First-principles data

Ta2NiS5 [Cmcm], neutral Ni vacancy, Ni-rich / r2SCAN+rVV10 / unrelaxed formation energy 1.38 eV / change of net moment 0.0 μB
beta-Ga2O3 [C2/m], neutral Ga vacancy, Wyckoff position 4i (0.09, 0, 0.29), Ga-rich limit / r2SCAN meta-GGA / unrelaxed formation energy 10.30 eV / change of net moment 1 μB
SnTe [Pnma], neutral Sn vacancy, Sn-rich growth conditions / r2SCAN+rVV10 / unrelaxed formation energy 1.27 eV / change of net moment 0.0 μB
CaZn2As2 [P-3m1], neutral Zn vacancy, Zn-rich growth conditions / r2SCAN meta-GGA / unrelaxed formation energy 1.84 eV / change of net moment 0.0 μB